Simulation summary

Mn2C in Pnnm
functional: PBEsol+DMFT
electronic specific heat coefficient C_el/T: 22.224 mJ/(mol K²)

YCoAl₅ in P4/mmm, uniaxial [100] strain of +3%, laterally clamped
functional: PBEsol+DMFT
electronic specific heat coefficient C_el/T: 4.886 mJ/(mol K²)